- Y3ZrIr2Rh2 (space group P4mm, #99): PBEsol+DMFT γ 9.528 mJ/(mol K²)
- Ru2In3Pb (space group Fmmm, #69): PBEsol+DMFT γ 8.484 mJ/(mol K²)
- titanium monosulphide (TiS) (space group Pnma, #62), in the TiSe lattice: PBEsol+DMFT γ 3.498 mJ/(mol K²)
- LaNiAs2 (space group P4/nmm, #129): PBEsol+DMFT γ 8.580 mJ/(mol K²)